Calculated properties

At the DFT (r2SCAN) level, Zr2PtAl3 [P3m1] shows a unit cell volume (6 atoms) of 108.6 Å³. According to r2SCAN+rVV10, C₁₂H₁₂N₄O₂S [P1̄, #2] has a unit cell volume (62 atoms) of 576.6 Å³. According to DFT-PBE, thallium bismuth telluride [R3̄m, #166] has a unit cell volume (hexagonal axes, 12 atoms) of 435.7 Å³ and a volume per atom of 36.31 Å³. According to SevenNet-0 (machine-learned potential), Fe₅Co₄Ni [P4/m, #83] (remark: doubtful: it relaxed to a cell whose proportions differ from the given one's by over 8%) has a unit cell volume (10 atoms) of 115.1 Å³. At the MACE-MPA-0 (machine-learned potential) level, EuSrTi₂O₆ [I4̄2m, #121] shows a unit cell volume of 244.6 Å³ and a number of formula units Z of 2. At the optB88-vdW level, TiSn₃SSe₇ [P3m1, #156] shows a unit cell volume of 310.0 Å³, a number of atoms in the cell of 12 and a volume per atom of 25.83 Å³. According to vdW-DF3-opt2, NOF [P212121] has a unit cell volume of 168.6 Å³, a number of atoms in the cell of 12 and a volume per atom of 14.05 Å³. At the PET-MAD-S 1.6+D3(BJ) (machine-learned potential) level, MgHg₂Te₃ [I4̄m2, #119] shows a unit cell volume of 410.7 Å³ and a number of formula units Z of 2. At the PBE+rVV10L level, BaSrZr2Se6 [P-6m2] shows a unit cell volume of 277.7 Å³ and a number of formula units Z of 1. At the PET-OMAD-S (machine-learned potential) level, titanium orthosilicate [Cmmm, #65] shows a unit cell volume (Z = 2) of 109.0 Å³ and a volume per atom of 9.086 Å³. According to r2SCANh, AsSe₂ [C2, #5] has a unit cell volume (24 atoms) of 701.5 Å³ and a volume per atom of 29.23 Å³. At the r2SCAN+U level, KNiBO₃ [P2₁3, #198] shows a unit cell volume of 315.1 Å³ and a number of formula units Z of 4.